CuY2Ge6 [Amm2, #38]
functional: DFT-r2SCAN
Y 4d orbital occupancy per atom: 2.2
DOS-weighted average of E − EF over occupied Y 4d states: -2.90 eV
Cu 3d orbital occupancy per atom: 9.7
DOS-weighted average of E − EF over occupied Cu 3d states: -4.42 eV
Ge 4s orbital occupancy per atom: 1.4
DOS-weighted average of E − EF over occupied Ge 4s states: -8.84 eV

Al4NiMg [Cmcm, #63]
functional: DFT-r2SCAN
modulus of rigidity: 49.1 GPa
E: 125 GPa
negative ratio of transverse to axial strain: 0.27
crystal density: 3.26 g/cm^3
bulk modulus −V(∂P/∂V): 91.2 GPa
universal elastic anisotropy index: 0.88

β-Cr2N, tungsten-on-chromium substitution, 1 in 18
functional: OFR2
remark: doubtful: it includes the strain energy of another functional's geometry
substitutional energy: 0.57 eV

α-quartz GeO2 [P3121, #152], sulfur-on-oxygen substitution
functional: DFT-HSE06
remark: the host may rearrange around S_O(+2); shallow levels aren't counted
most positive stable net charge: 2 e

BaCa2Sb2 [P-3m1]
functional: r2SCAN and r2SCAN+rVV10
high-frequency dielectric constant: 6.94
ionic dielectric constant ε_ion: 5.59
n: 2.63
birefringence Δn: 0.051
normal-incidence reflectance below the band gap: 0.202
αe: 30.5 Å³ per formula unit

NiK2Cl3F [Immm, #71]
functional: r2SCAN+U
formation enthalpy: -1.98 eV/atom

ZnRh2Cr [P4/mmm, #123]
functional: DFT-r2SCAN
unscreened Drude ħω_p: 3.23 eV
−ε′/ε″ (633 nm): 0.08
solar absorptance of an opaque sample: 38 %
T_vis of a 10 nm film: 15 %
interband ε2 averaged over 800–2500 nm: 46

Tl2Ca [P63/mmc, #194]
functional: r2SCAN+rVV10
modulus of rigidity: 20 GPa
E: 52 GPa

bulk 2H-WSe2, gold interstitial migration, charge state +1
functional: DFT-r2SCAN
remark: r2SCAN's barrier changed by -0.12 eV from the smaller supercell to the larger, so it may not be converged in the cell's size
(0 0 1) in-plane migration barrier: 0.42 eV

Pb3GeO5 [P21, #4]
functional: DFT-r2SCAN
square of the largest thickness-shear coupling factor k: 1.3 %
largest thin-film piezoelectric coefficient e31,f: 0.19 C m⁻²
maximum thin-film energy harvesting figure of merit: 0.31 GPa

SnPr2S5 [Pbam, #55], at 300 K
functional: DFT-r2SCAN
phonon frequency at which cumulative κ_lat reaches 50% of the total: 61 cm⁻¹
phonon frequency at which cumulative κ_lat reaches 90% of the total: 144 cm⁻¹

Al2BN3 [Cmc21, #36]
functional: DD-RSH-CAM
computed band gap: 6.96 eV

Na3BS3 [C2/c, #15]
functional: DFT-r2SCAN
high-frequency dielectric constant: 3.47
n: 1.86
birefringence Δn: 0.172
normal-incidence reflectance below the band gap: 0.091
αe: 15.5 Å³ per formula unit
highest LO frequency of the IR-active modes: 842 cm⁻¹

IrB3 [P63/mmc, #194]
functional: DFT-r2SCAN
unscreened Drude ħω_p: 7.19 eV
smallest principal value of unscreened ħω_p: 5.00 eV
−ε′/ε″ (633 nm): 0.53
solar absorptance of an opaque sample: 43 %
hyperbolic bandwidth: 0.00 eV

WNi4Ru [Cmmm]
functional: DFT-r2SCAN
unscreened Drude ħω_p: 4.47 eV
smallest principal value of unscreened ħω_p: 4.13 eV
lowest bulk plasmon energy: 12.94 eV
−ε′/ε″ (633 nm): 0.30
solar absorptance of an opaque sample: 31 %
T_vis of a 10 nm film: 13 %

Al5Mn2Mo [I4/mmm, #139], -4.5% uniaxial strain along [100], other dimensions held
functional: DFT-r2SCAN
net spin moment: 0.62 Bohr magnetons per atom